According to r²SCAN+U+rVV10, rhombohedral Mn3CrO8 in R-3m, rhombohedral has a field gradient Vzz (Mn) of 1.95 ×10²¹ V/m², a field gradient's asymmetry (Mn) of 0.34, a quadrupole coupling size (Mn) of 15.6 MHz, a highest NQR line (Mn) of 4.58 MHz, a field gradient Vzz (Cr) of 11.4 ×10²¹ V/m² and a field gradient's asymmetry (Cr) of 0.00.

According to r²SCAN, amorphous Ge0.9Ti0.1O2 on monolayer WS2 (remark: a learned potential made the glass; this method failed its lab check) has an insulator density of 3.523 g/cm³ and an insulator's optical permittivity of 2.685.